Calculated properties

Within PET-OMat-S+D3(BJ) (machine-learned potential), Hg2 Mg5 Se3 Te4 (R3m, #160) is found to have a volume of the unit cell (hexagonal axes, Z = 3) of 1280 Å³.
Within r2SCAN, Be2 N3 P1 (Cc, #9) is found to have a volume of the unit cell of 373.9 Å³ and a number of atoms in the cell of 48.
Within r2SCAN+rVV10, Ag1 Au1 S1 (Pnma, #62) is found to have a volume of the unit cell (Z = 4) of 242.6 Å³.
Within r2SCAN, B20 NiSi is found to have a volume of the unit cell (Z = 4) of 89.01 Å³.
Mn5 Ta4 V1 (P4/mmm, #123) was studied in MACE-MPA-0 (machine-learned potential), where its volume of the unit cell (Z = 1) equals 139.3 Å³.
Within PBE, Ba1 F4 Sr1 (Pmn21, #31) is found to have a volume of the unit cell of 206.8 Å³ and a number of atoms in the cell of 12.
Pb(PF6)F (P-1) was studied in r2SCAN+rVV10, where its volume of the unit cell (18 atoms) equals 217.4 Å³.
Ag9 Ni1 Ta2 (P4/mmm, #123) was studied in HSE06 (remark: doubtful), where its volume of the unit cell equals 211.1 Å³, its number of formula units Z equals 1 and its volume per atom equals 17.59 Å³.
Ba1 Ca1 H2 O8 P2 (P21/c, #14) was studied in r2SCAN, where its volume of the unit cell equals 672.0 Å³ and its number of formula units Z equals 4.
Within PBE, TiSi2O6 (C222) is found to have a volume of the unit cell of 288.0 Å³, a number of atoms in the cell of 18 and a volume per atom of 16.00 Å³.
Within PBEsol+D3, CH2ClF (P21, #4) is found to have a volume of the unit cell (10 atoms) of 121.2 Å³.
KZnInCl6 (C2) was studied in HSE06, where its volume of the unit cell (18 atoms) equals 513.9 Å³.
Cr1 N2 V1 (P63/mmc, #194) was studied in r2SCAN, where its volume of the unit cell (8 atoms) equals 69.60 Å³.
Within HSE06, Ga1 Ir3 Mg2 (R-3m, #166) is found to have a volume of the unit cell (hexagonal axes, 18 atoms) of 288.7 Å³.
Hg1 Rb2 Sn1 (Cmcm, #63) was studied in r2SCAN, where its volume of the unit cell equals 670.1 Å³, its number of atoms in the cell equals 16 and its volume per atom equals 41.88 Å³.
Ga1 In1 S1 Se1 (P-6m2, #187) was studied in LDA, where its volume of the unit cell equals 193.2 Å³ and its number of formula units Z equals 2.
Within HSE12s, Au2 Ca1 Si1 (R-3m, #166) is found to have a volume of the unit cell (hexagonal axes, Z = 3) of 255.9 Å³.
As2 Eu1 Mg2 (P-3m1, #164) was studied in PBE, where its volume of the unit cell equals 122.1 Å³ and its number of atoms in the cell equals 5.
Au1 In1 Sc2 (P4/mmm, #123) was studied in BLYP, where its volume of the unit cell equals 88.13 Å³ and its number of formula units Z equals 1.
Al3 Co1 Ti2 (P4/mmm, #123) was studied in r2SCAN+rVV10, where its volume of the unit cell (Z = 1) equals 86.06 Å³.
Al1 As1 Ga1 N1 (P3m1, #156) was studied in PBEsol, where its volume of the unit cell equals 64.23 Å³, its number of formula units Z equals 1 and its volume per atom equals 16.06 Å³.
Within PET-MAD-S 1.6 (machine-learned potential), Al1 N2 Nb1 (R-3m, #166) is found to have a volume of the unit cell (hexagonal axes, Z = 3) of 114.0 Å³ and a volume per atom of 9.503 Å³.
Nb1 Ru1 (P4/nmm, #129) was studied in PBEsol, where its volume of the unit cell equals 62.58 Å³ and its number of formula units Z equals 2.
Al8 La1 Sr3 (P3m1, #156) was studied in r2SCAN, where its volume of the unit cell equals 280.0 Å³, its number of formula units Z equals 1 and its volume per atom equals 23.33 Å³.
Ta7Se2S (Cm) was studied in r2SCAN+rVV10, where its volume of the unit cell (Z = 6) equals 1108 Å³.
Ge3SiO8 (P-421m) was studied in r2SCAN, where its volume of the unit cell (24 atoms) equals 213.8 Å³.
Fe4 Ga1 In1 Y4 (C2/m, #12) was studied in HSE06, where its volume of the unit cell equals 398.7 Å³ and its number of formula units Z equals 2.
Within r2SCAN, Co1 N1 Sr1 (P42/mmc, #131) is found to have a volume of the unit cell of 101.3 Å³ and a number of formula units Z of 2.
Lu3 O7 Sb1 (Cmcm, #63) was studied in HSEsol, where its volume of the unit cell equals 543.8 Å³ and its number of atoms in the cell equals 44.
Within r2SCAN+rVV10, Ac2 Bi1 I2 (R-3m, #166) is found to have a volume of the unit cell (hexagonal axes) of 652.4 Å³, a number of atoms in the cell of 15 and a volume per atom of 43.49 Å³.
Within r2SCAN+U, CsNiInF6 (Imma) is found to have a volume of the unit cell (Z = 4) of 610.6 Å³.
AuCu4Zn4 (I4/mmm) was studied in HSE06, where its volume of the unit cell (18 atoms) equals 245.9 Å³.